Simulation summary

crystal, space group, functional, remark, result
RhPdZn2, No. 225, r²SCAN, -, cell volume V 216.5 Å³; number of formula units Z 4
TaW3CN3, No. 156, PET-OMat-S (machine-learned potential), -, unit-cell volume 84.88 Å³; number of formula units Z 1
LaPtSn2, No. 71, r²SCAN+rVV10, -, volume of the conventional unit cell 787.2 Å³; number of atoms in the cell 32
Ta2Au2C, R-3m, vdW-DF3-opt2, -, cell volume (hexagonal axes) 229.7 Å³; number of formula units Z 3
Sn2SeTe, No. 25, B3LYP, doubtful: it relaxed to a cell whose proportions differ from the given one's by over 8%, cell volume 137.1 Å³; number of formula units Z 1; volume per atom 34.28 Å³
Ca2AuSb, No. 123, LDA, -, unit cell volume (4 atoms) 96.61 Å³
Ta4NbV3C4, No. 6, GGA-PBEsol, -, volume of the conventional unit cell (12 atoms) 150.8 Å³
Y3PdIn2Al3, No. 189, r²SCAN, -, unit cell volume (9 atoms) 197.2 Å³
Li2AgAl, No. 225, r²SCAN, -, cell volume (Z = 4) 242.1 Å³
TiRuNiIr, No. 99, GGA-PBEsol, -, conventional cell volume 53.20 Å³; number of atoms in the cell 4
W3PtS6Se2, C2/m, r²SCAN+rVV10, -, unit cell volume 469.1 Å³; number of formula units Z 2; volume per atom 19.55 Å³
W3NbGeSi7, P4mm, vdW-DF3-opt2, -, unit cell volume (Z = 1) 169.1 Å³; volume per atom 14.09 Å³
Mn2Ru, No. 62, r²SCAN, -, volume of the conventional unit cell 165.8 Å³; number of atoms in the cell 12; volume per atom 13.82 Å³
Mg3ZnO4, No. 221, LDA, -, conventional cell volume 73.70 Å³; number of formula units Z 1
Cs3LiCr2Br9, No. 164, r²SCAN+U+rVV10, -, cell volume V 444.4 Å³; number of formula units Z 1
HgAs2O6, No. 162, r²SCAN, -, unit cell volume (Z = 1) 103.7 Å³